Calculated properties

When Ag3InF8 (No. 1) is calculated with r²SCAN, the unit-cell volume is 204.4 Å³ and the number of atoms in the cell is 12. When CaHfSi2O7 (No. 5) is calculated with r²SCAN, the volume of the conventional unit cell (Z = 2) is 270.8 Å³. When B2SbAs (P-4m2) is calculated with AM05, the volume of the conventional unit cell is 62.81 Å³ and the number of formula units Z is 1. We ran HSE on RbAgRh2S4 (P-3m1) and found that its volume of the unit cell (Z = 1) is 161.7 Å³. We ran CHGNet 0.3.0 (machine-learned potential) on MnAlF5 (No. 71) and found that its unit cell volume is 178.3 Å³, its number of atoms in the cell is 14 and its volume per atom is 12.74 Å³. When Fe8Cd (No. 139) is calculated with r²SCAN, the cell volume V (Z = 2) is 228.6 Å³. When CsRbO (No. 160) is calculated with SevenNet-l3i5 (machine-learned potential), the conventional cell volume (hexagonal axes) is 335.4 Å³ and the number of atoms in the cell is 9. When Sc4RuCo (P4/mmm) is calculated with SevenNet-0 (machine-learned potential), the cell volume V (6 atoms) is 118.2 Å³. We ran HSE on B27-TiB and found that its cell volume is 83.60 Å³ and its number of atoms in the cell is 8. We ran r²SCAN on CdZn3S3Te (No. 156) and found that its unit-cell volume is 185.5 Å³, its number of formula units Z is 1 and its volume per atom is 23.19 Å³. We ran r2SCAN+rVV10 on Rb4AgAuBi2 (C2/m) and found that its cell volume (Z = 2) is 609.3 Å³. We ran r2SCAN+rVV10 on Hg2PoSe (No. 10) and found that its unit cell volume is 252.7 Å³ and its number of atoms in the cell is 8. When Ir5Pt (No. 123) is calculated with r²SCAN, the unit-cell volume (Z = 1) is 86.32 Å³ and the volume per atom is 14.39 Å³. When CsBiS2 (No. 11) is calculated with r2SCAN+rVV10, the conventional cell volume is 488.8 Å³ and the number of formula units Z is 4. When CdIrSi3 (No. 107) is calculated with GGA-PBE, the cell volume (Z = 2) is 168.0 Å³. We ran HSE06+D3 on matlockite-type CaHBr and found that its unit cell volume is 109.9 Å³ and its number of atoms in the cell is 6. When Sc6CoZn5 (Immm) is calculated with PET-OMat-S (machine-learned potential), the volume of the unit cell (24 atoms) is 435.8 Å³ and the volume per atom is 18.16 Å³. We ran GGA-PBE on fcc Ti and found that its volume of the unit cell is 69.67 Å³ and its number of atoms in the cell is 4. When In2Ge2S7 (Fd-3m) is calculated with r²SCAN, the unit cell volume (88 atoms) is 1803 Å³. We ran r²SCAN on Ni2RuZnGa2 (No. 164) and found that its cell volume V is 74.40 Å³ and its number of formula units Z is 1. We ran r²SCAN on HgZn2FeS4 (No. 115) and found that its volume of the conventional unit cell (8 atoms) is 167.7 Å³ and its volume per atom is 20.96 Å³. When FrP2IO8 (C2/m) is calculated with r²SCAN, the volume of the conventional unit cell is 407.0 Å³ and the number of formula units Z is 2. We ran GGA-PBE on TaSi5C6 (No. 156) and found that its cell volume V (12 atoms) is 133.7 Å³. We ran r²SCAN on LiAlGe (No. 216) and found that its cell volume is 211.8 Å³ and its number of atoms in the cell is 12. We ran BLYP on heazlewoodite (Ni3S2) and found that its unit cell volume (hexagonal axes) is 216.8 Å³ and its number of atoms in the cell is 15. When CaLaO2 (No. 166) is calculated with r²SCAN, the volume of the conventional unit cell (hexagonal axes, 12 atoms) is 185.0 Å³. We ran LDA+U on scheelite-type SrMoO4 (I41/a) and found that its cell volume V is 329.0 Å³ and its number of formula units Z is 4. We ran r²SCAN on La3Tl3Se2STe3 (No. 8) and found that its unit cell volume (Z = 2) is 834.8 Å³. When SrCdGeTe4 (No. 111) is calculated with PET-OMat-S+D3(BJ) (machine-learned potential), the volume of the conventional unit cell is 459.5 Å³ and the number of atoms in the cell is 14. When Zr2WHfSi4 (No. 6) is calculated with r²SCAN, the unit-cell volume (Z = 1) is 131.3 Å³. We ran r²SCAN on HfPt2Zn (Fm-3m) and found that its conventional cell volume (16 atoms) is 260.8 Å³. When TiCu2Ag2Al (No. 38) is calculated with GGA-PBEsol, the cell volume V is 172.6 Å³, the number of formula units Z is 2 and the volume per atom is 14.38 Å³.